DFT results

Li6CaCl8 (Fm-3m) | DFT-r2SCAN | formation energy: -2.17 eV/atom
rock-salt GaN (Fm-3m) | DFT-PBEsol | formation energy: -0.18 eV/atom [experimental value: GaN (P63mc): formation enthalpy -37.7 kcal/mol (standard heat of formation extracted from N2 equilibrium pressure curve, equilibrium N2 pressure)]
Cu2CdSiS4 (Pc) | r2SCAN+rVV10 | formation energy: -0.63 eV/atom
AgAlO2 (Pna21) | DFT-r2SCAN | formation energy: -2.10 eV/atom
WRh2 (Cmcm) | DFT-PBEsol | formation energy: -0.27 eV/atom
ZnCd5Te6 (P31m) | AM05 | formation energy: -0.33 eV/atom
TaWNiCu (Pmmm) | DFT-r2SCAN | formation energy: 0.11 eV/atom
Ag3InGa3 (P63/mmc) | DFT-r2SCAN | formation energy: 0.08 eV/atom
ScCrF6 (Fm-3m) | r2SCAN+U | formation energy: -3.65 eV/atom
Cs3PrNd2Te6 (C2/m) | r2SCAN+rVV10 | formation energy: -1.69 eV/atom
Pt8AsS15 (P2/m) | DFT-r2SCAN | formation energy: -0.44 eV/atom
Ba4Mg (I4/mmm) | DFT-r2SCAN | formation energy: -0.03 eV/atom